{"formula": "TlFeBr5", "sg": "P-1, #2", "xc": "r²SCAN+U+rVV10", "electron mass 10° off the [011] direction [mₑ]": 2.0, "electron effective mass at 25° from the normal to the bc plane [mₑ]": 3.0, "electron mass 22° off the [110] direction [mₑ]": 16}
{"formula": "Ba2InSi", "sg": "Amm2, #38", "xc": "r2SCAN", "compression modulus [GPa]": 29}
{"formula": "EuHP4O12", "sg": "P-1, #2", "xc": "r2SCAN", "hydrostatic pressure coefficient of the energy gap [meV/GPa]": 17.0, "calculated volume deformation potential of the band gap aV [eV]": -0.47, "calculated aV (lowest direct gap) [eV]": -0.56, "fractional change in magnetic moment per fractional change in volume": 0.02, "incompressibility K [GPa]": 27.8}
{"formula": "YAgSnCl6", "sg": "P-31c, #163", "xc": "r²SCAN+rVV10", "Vzz(Cl) [×10²¹ V/m²]": 6.83, "Cl-site field-gradient asymmetry parameter": 0.94, "Cl quadrupolar coupling constant CQ (absolute value) [MHz]": 13.5, "frequency of the uppermost Cl NQR line [MHz]": 7.66}
{"formula": "NaCuHfSe2S", "sg": "Cmcm, #63", "xc": "r2SCAN", "electron effective mass along a [mₑ]": 0.21, "electron effective mass along b [mₑ]": 1.8, "electron effective mass along [001] [mₑ]": 2.1}
{"formula": "ordered Ba0.5Sr0.5Si2", "sg": "Pnma, #62", "xc": "r2SCAN", "energy above the ground-state hull [meV per atom]": 50, "cohesion energy [eV atom⁻¹]": 4.14, "ρ_calc [g/cm3]": 3.31}
{"formula": "Ba2Au2Al6Si3", "sg": "I4mm, #107", "xc": "r2SCAN", "electronic density of states N(EF) with SO coupling [per eV per atom]": 0.33}
{"formula": "chalcopyrite CuGaSe2", "sg": "I-42d", "case": "at 4 GPa", "xc": "HSE06", "calculated direct gap Eg,dir [eV]": 1.577, "experiment": "CuGaSe2 (chalcopyrite, I-42d) at ambient pressure: band gap = 1.73 eV (low temperature)"}
{"formula": "SrLa2O4", "sg": "Cmcm, #63", "case": "hole carriers", "xc": "HSE06 + spin-orbit coupling", "thermopower S with 1e+18 carriers/cm³ at 900 K [uV/K]": 821, "thermopower S with 1e+19 carriers/cm³ at 900 K [uV/K]": 623, "thermopower S with 1e+20 carriers/cm³ at 900 K [uV/K]": 424, "thermopower S with 1e+21 carriers/cm³ at 900 K [uV/K]": 224}
{"formula": "KCeP4O12", "sg": "P21/c", "xc": "r²SCAN+U", "P 3p electron count per atom (filled states)": 1.0, "P 3p-band center vs. VBM (occupied states) [eV]": -7.58, "O 2p electron count per atom (filled states)": 4.8, "O 2p-band center vs. VBM (occupied states) [eV]": -5.23}
{"formula": "ScCo6Si4", "sg": "P-6m2, #187", "xc": "r2SCAN", "calculated bandgap [eV]": 0.00}
{"formula": "Be8HfZr3", "sg": "Fmmm", "xc": "r2SCAN", "atomic volume [Å³ per atom]": 13.5}
{"formula": "YIr12B6", "sg": "R-3m, #166", "xc": "r2SCAN", "imaginary part of the dielectric constant due to interband transitions at 0.5 eV": 74, "imaginary part of the dielectric constant due to interband transitions at 0.75 eV": 40, "imaginary part of the dielectric constant due to interband transitions at 1 eV": 33, "imaginary part of the dielectric constant due to interband transitions at 1.25 eV": 26, "imaginary part of the dielectric constant due to interband transitions at 1.5 eV": 27, "imaginary part of the dielectric constant due to interband transitions at 2 eV": 31}
{"formula": "BaLa4Ti4O15(10-10) slab", "sg": "P3c1, #158", "xc": "r2SCAN", "surface energy per unit area [J m-2]": 1.21}
{"formula": "Li2CaTa2O7", "sg": "Pnma, #62", "xc": "r2SCAN", "energy above the ground-state hull [meV per atom]": 0.0, "cohesion energy [eV atom⁻¹]": 6.47, "ρ_calc [g/cm3]": 6.42, "formation energy with SOC [eV atom⁻¹]": -3.044}
{"formula": "Zr5Hg2Tl2C2N2(0001) slab", "sg": "P-3m1, #164", "xc": "r2SCAN", "remark": "on (0001), nearest to Hg and Tl", "energy barrier for dissociating gaseous H2 on the surface (r²SCAN) [eV]": 1.61, "ETS for H2 dissociation in r2SCAN [eV]": 1.61}